Calculated properties

We ran optB88-vdW on CrRe3Fe2Al2 (space group No. 69) (remark: doubtful: it includes the strain energy of another functional's geometry) and found that its energy of mixing from Cr2FeAl and Re2FeAl in the Pmmm structure is 1.208 meV/atom.